Computed values

Calculations on NaMgAsO4 (I-4) with DFT (PBEsol) yield a static dielectric constant κ of 5.1. With DFT (r2SCAN), we obtain for ZnSc2S4 (Fd-3m) a static dielectric constant κ of 15.4. When Y3Fe5O12 (Ia-3d) is measured, the static permittivity is 15 (garnet, microwave frequency). Calculations on Y3Fe5O12 (Ia-3d) with PBEsol+U (remark: on the crystal relaxed again in that, with a U of 3.5 eV on Fe) yield a static dielectric constant κ of 18.2. With DFT (r2SCAN), we obtain for HoPS (Pnma) a static dielectric constant κ of 18.4. Calculations on Ba2LaAlS5 (Cmc21) with r²SCAN and r²SCAN+rVV10 yield a static dielectric constant κ of 11.6. With DFT (r2SCAN), we obtain for K2(OH)Br (P2_1/m) a static dielectric constant κ of 5.7. Calculations on SnB2O3F2 (P31m) with DFT (PBEsol) yield a static dielectric constant κ of 12.1. With DFT (r2SCAN), we obtain for cubic ZrOS a static dielectric constant κ of 16.9. With DFT (r2SCAN), we obtain for BaLa2PdO5 (P4/mbm) a static dielectric constant κ of 29.3. With r²SCAN+U and HSE06, we obtain for MnSc2O4 (Fd-3m) a static dielectric constant κ of 14.7. Calculations on C4H8Cl2CoO2 (C2/c) with r²SCAN+rVV10 and HSE06 yield a static dielectric constant κ of 4.0. Calculations on KMn(CO3)F (P-6c2) with r²SCAN+U and HSE06 yield a static dielectric constant κ of 6.5.